First-principles data

Formula & Symmetry & Functional & Result \\
\hline
CoAlB & Pnma, no. 62 & PET-MAD, harmonic, at constant volume, on a structure that the potential relaxed and DFT didn't & harmonic vibrational heat capacity at T = 298 K using a machine-learning force field (MLFF) 57.6 J/(mol K) \\
HfRuP & Pnma, no. 62 & DFT (r2SCAN) & distance to the convex hull 0.0 meV per atom; cohesion energy 6.51 eV per atom; D(EF) 0.59 per eV per atom; bare Sommerfeld coefficient 4.20 mJ/(mol K²); density 11.52 g/cc; formation energy per atom including spin-orbit coupling -1.158 eV per atom \\
VMnCoAl & P4mm, no. 99 & DFT (r2SCAN) & distance to the convex hull 127 meV per atom; cohesion energy 4.33 eV per atom; D(EF) 0.30 per eV per atom; bare Sommerfeld coefficient 2.84 mJ/(mol K²); density 6.77 g/cc \\
RhIn5 & Pmma, no. 51 & DFT (r2SCAN) & cohesion energy 3.15 eV per atom; D(EF) 0.34 per eV per atom; bare Sommerfeld coefficient 4.80 mJ/(mol K²); density 8.27 g/cc \\
Nb2MoSi6 & C222, no. 21 & DFT (r2SCAN) & lowest ω_opt(Γ) (< 0 if imaginary) 162.7 cm-1; average linear CTE at 300 K 7.055 10⁻⁶/K; mode-averaged Grüneisen parameter at T = 300 K 1.615; CP(T = 300 K) 196.20 J/(mol K); 298.15 K entropy 187.74 J/(mol K) \\
Al2B4N5Sb & R3, no. 146 & DFT-PBEsol & lowest ω_opt(Γ) (< 0 if imaginary) 182.2 cm-1; relative permittivity εr (electronic contribution, averaged over directions) 6.648; average linear CTE at 300 K 4.458 10⁻⁶/K; mode-averaged Grüneisen parameter at T = 300 K 0.903; CP(T = 300 K) 172.8 J/(mol K); 298.15 K entropy 122.4 J/(mol K) \\
Ti10Ga3Sb3 & P-62m, no. 189 & PBEsol+DMFT at 600 K with a fixed double counting & magnetic-ion contribution to the states at the poorer edge of the DMFT gap (0 if there is no gap or a wide band sets it) 0.00 %; electronic heat capacity coefficient by DMFT 38.1 mJ/(mol K²) \\
Ti3Pd3Ge2Si & P-62m, no. 189 & PBEsol+DMFT & Sommerfeld coefficient γ 6.264 mJ/(mol K²) \\
Hf2Ir2CoNiAl2 & P-4m2 & PBEsol+DMFT & Sommerfeld coefficient γ 22.416 mJ/(mol K²) \\
TiTaNb2C4 & P2/m & DFT (r2SCAN) & distance to the convex hull 6 meV per atom; cohesion energy 7.76 eV per atom; D(EF) 0.34 per eV per atom; bare Sommerfeld coefficient 6.40 mJ/(mol K²); density 8.77 g/cc; formation energy per atom including spin-orbit coupling -0.767 eV per atom \\
Sc2Pd6B & P4/mmm, no. 123 & DFT (r2SCAN) & distance to the convex hull 50 meV per atom; cohesion energy 5.07 eV per atom; D(EF) 0.46 per eV per atom; bare Sommerfeld coefficient 9.81 mJ/(mol K²); density 9.03 g/cc \\
V3MoSe8 & Pm, no. 6 & r2SCAN+rVV10 & distance to the convex hull 24 meV per atom; cohesion energy 4.34 eV per atom; D(EF) 0.12 per eV per atom; bare Sommerfeld coefficient 3.4 mJ/(mol K²); density 5.97 g/cc \\
NaTiSe2 & R-3m & DFT (r2SCAN) & distance to the convex hull 0.0 meV per atom; cohesion energy 4.10 eV per atom; D(EF) 0.29 per eV per atom; bare Sommerfeld coefficient 2.72 mJ/(mol K²); density 4.48 g/cc \\
Bi2OS2 & C2/m, no. 12 & r2SCAN+rVV10 & entropy of lattice vibrations at 50 K 31.0 J/(mol K); entropy of lattice vibrations at 100 K 70.5 J/(mol K); entropy of lattice vibrations at 200 K 132.0 J/(mol K); entropy of lattice vibrations at 298 K 175.0 J/(mol K); entropy of lattice vibrations at 600 K 257.5 J/(mol K); entropy of lattice vibrations at 1000 K 320.0 J/(mol K) \\
Sr4MoO6 & C2/c, no. 15 & r2SCAN+U & entropy of lattice vibrations at 50 K 20 J/(mol K); entropy of lattice vibrations at 100 K 75 J/(mol K); entropy of lattice vibrations at 200 K 185 J/(mol K); entropy of lattice vibrations at 298 K 272 J/(mol K); entropy of lattice vibrations at 600 K 447 J/(mol K); entropy of lattice vibrations at 1000 K 583 J/(mol K) \\
CuIn5S8 & C2, no. 5 & DFT (r2SCAN) & entropy of lattice vibrations at 50 K 70 J/(mol K); entropy of lattice vibrations at 100 K 175 J/(mol K); entropy of lattice vibrations at 200 K 346 J/(mol K); entropy of lattice vibrations at 298 K 469 J/(mol K); entropy of lattice vibrations at 600 K 701 J/(mol K); entropy of lattice vibrations at 1000 K 878 J/(mol K) \\
Zr3Zn & Pm-3n, no. 223 & DFT (r2SCAN) & distance to the convex hull 37 meV per atom; cohesion energy 4.76 eV per atom; D(EF) 0.93 per eV per atom; bare Sommerfeld coefficient 8.72 mJ/(mol K²); density 6.82 g/cc \\
Rh3Co4Ni & Pm, no. 6 & PBEsol+DMFT & Sommerfeld coefficient γ 81.28 mJ/(mol K²) \\
Ba2RhPt3In4 & P-4m2, no. 115 & DFT (r2SCAN) & distance to the convex hull 29 meV per atom; cohesion energy 4.35 eV per atom; D(EF) 0.53 per eV per atom; bare Sommerfeld coefficient 12.6 mJ/(mol K²); density 9.76 g/cc; formation energy per atom including spin-orbit coupling -0.707 eV per atom \\
Cu6Zn8Ga & R-3, no. 148 & DFT (r2SCAN) & distance to the convex hull 70 meV per atom; cohesion energy 2.59 eV per atom; D(EF) 0.32 per eV per atom; bare Sommerfeld coefficient 11.2 mJ/(mol K²); density 7.60 g/cc \\
Mg2Al3TiS8 & R-3m & DFT (r2SCAN) & heat capacity at constant volume (50 K) 41 J/(mol K); heat capacity at constant volume (100 K) 140 J/(mol K); heat capacity at constant volume (200 K) 260 J/(mol K); heat capacity at constant volume (298 K) 304 J/(mol K); heat capacity at constant volume (600 K) 337 J/(mol K); heat capacity at constant volume (1000 K) 344 J/(mol K) \\
FeSb3C8N8H20F24 & P1 & a learned potential, harmonic, on a structure that the potential relaxed and DFT didn't & upper-to-lower edge frequency ratio of the lowest phonon band gap (machine-learning potential, 1 if no gap) 1.03; zero-point vibrational energy (ZPVE) from a machine-learning interatomic potential 162.1 meV per atom; vibrational entropy at 298 K from a machine-learning potential 1158 J/(mol K) \\
Sc2RuIr & P4/mmm, no. 123 & DFT (r2SCAN) & average linear CTE at 300 K 7.981 10⁻⁶/K; mode-averaged Grüneisen parameter at T = 300 K 1.690; CP(T = 300 K) 95.12 J/(mol K); 298.15 K entropy 123.36 J/(mol K) \\
Ga4BiSb3 & P-43m, no. 215 & DFT (r2SCAN) & average linear CTE at 300 K 6.681 10⁻⁶/K; mode-averaged Grüneisen parameter at T = 300 K 0.758; CP(T = 300 K) 191.84 J/(mol K); 298.15 K entropy 316.88 J/(mol K) \\